r2SCAN predicts that the Mössbauer hyperfine parameters of 121Sb in NaLi2Sb (space group Fm-3m) has a chemical isomer shift of antimony with respect to InSb of 1.88 mm/s and a signed quadrupole coupling constant (QCC) of Sb of 0.00 mm/s.
r2SCAN predicts that TiPd5Au2 (space group I4/mmm) has a calculated energy band gap of 0.00 eV.
r²SCAN+U gives NaLaFeO4 (space group I4mm) a dNN(Fe–O) of 1.84 Å, a dNN(La–O) of 2.29 Å and a dNN(Na–O) of 2.37 Å.
r2SCAN predicts that Sc2SeTe (space group R-3m) has a lowest Γ-point phonon frequency excluding acoustic modes (imaginary reported as negative) of 118.5 cm-1.
r2SCAN gives La2Au4Ga3Bi (space group P-4m2) an unscreened Drude plasma energy of 4.38 eV, a minimum unscreened plasma energy over polarizations of 3.49 eV, a ħω of the lowest plasmon of 12.03 eV, a localized surface plasmon resonance quality factor −ε1/ε2 at 633 nm of 0.20, a solar absorptance of an opaque sample of 38 % and a light transmittance τv of a 10 nm layer of 26 %.
r2SCAN predicts that La4AuZn3 (space group P4/mmm) has a bulk modulus K of 54 GPa.
r²SCAN+U+rVV10 shifted to the HSE06 gap gives Mg2CoBr6 (space group P-31m) a RI at 589 nm (polarization ⊥ c) of 1.93 and an index of refraction along c at a wavelength of 589 nm of 1.90.
r2SCAN predicts that Fe3Co4Ga (space group P4/mmm) has a modulus of elasticity in shear of 114 GPa, an elastic modulus of 290 GPa, a Poisson's ratio of 0.27, a crystal density of 8.56 g/cc, a modulus of hydrostatic compression of 205 GPa and a universal anisotropy index A^U of 0.57.